Calculated properties

tetragonal Hf2MoAg in P4/mmm, tetragonal; SCAN; unit cell volume (Z = 1) 73.72 Å³
gamma-uranium; r2SCAN; volume of the conventional unit cell (2 atoms) 39.44 Å³
monoclinic Pb3STeSe in C2/m, monoclinic; r2SCAN; volume of the conventional unit cell 725.1 Å³; number of formula units Z 4
tetragonal GaAl2N2As in I-4m2, tetragonal; r2SCAN; unit cell volume 169.5 Å³; number of formula units Z 2
L12 TiPd3; PBEsol; volume of the unit cell (4 atoms) 57.78 Å³
TiCdMg2 in P4/mmm; HSE12+SOC; conventional cell volume 78.46 Å³; number of formula units Z 1
orthorhombic BaPdF5 in Immm, orthorhombic; r2SCAN; unit cell volume 263.3 Å³; number of atoms in the cell 14; volume per atom 18.81 Å³
tetragonal Ca2Ni4Ge3As in P4mm, tetragonal; r2SCAN; conventional cell volume (10 atoms) 163.3 Å³
trigonal HfSnSe3Te in P3m1, trigonal; LDA; unit cell volume (Z = 1) 151.5 Å³
Ni3As2Te2 in C2/m; PBEsol; volume of the conventional unit cell 240.0 Å³; number of atoms in the cell 14
CaZn2P2 in P-3m1; OFR2; conventional cell volume 93.00 Å³; number of atoms in the cell 5
trigonal BaCa2ZnSi2O8 in P-3m1, trigonal; SevenNet-0 (machine-learned potential); volume of the conventional unit cell 181.5 Å³; number of formula units Z 1
VSnPt2S8 in P3m1; r²SCAN+D3(BJ); unit cell volume (Z = 1) 233.2 Å³
orthorhombic copper germanium selenide; PBE; cell volume 268.3 Å³; number of atoms in the cell 12; volume per atom 22.36 Å³
Tl2SbCl in P-6m2; rev-vdW-DF2; conventional cell volume 246.5 Å³; number of atoms in the cell 8; volume per atom 30.81 Å³
trigonal BaCa2P2 in P-3m1, trigonal; PBEsol; cell volume V (Z = 1) 149.0 Å³
orthorhombic AuAsSe in Pca21, orthorhombic; r²SCAN+D4; unit cell volume (12 atoms) 281.3 Å³
Fe3Te2Se in Cmm2; r²SCAN+rVV10; conventional cell volume 568.6 Å³; number of atoms in the cell 24
trigonal CrFe2F9 in P-3m1, trigonal; PBE+U; cell volume V (Z = 1) 176.8 Å³
orthorhombic barium bromide; PBEsol; unit cell volume (Z = 4) 395.1 Å³
tetragonal K2LiScBr6 in I4/m, tetragonal; PET-OMat-S+D3(BJ) (machine-learned potential); conventional cell volume (Z = 2) 576.1 Å³
In4PAs3 in Cm; PBE; unit cell volume (32 atoms) 921.9 Å³; volume per atom 28.81 Å³
monoclinic Cu3AsS3Se in Cm, monoclinic; r2SCAN; cell volume V (16 atoms) 302.1 Å³
hexagonal potassium chromite in P63/mmc, hexagonal; r²SCAN+U; unit cell volume (Z = 2) 95.84 Å³; volume per atom 11.98 Å³